Simulation summary

PBE+U predicts that LiScNiF6 (P321) has a unit cell volume (Z = 3) of 317.0 Å³.